First-principles data

r²SCAN gives the (100) face of La₂YAlBr₃ [P4/mmm] (remark: on the LaYAlBr side of (100), nearest to Al) a H₂ dissociated-state energy with the fragments next to each other (r2SCAN meta-GGA) of -0.93 eV.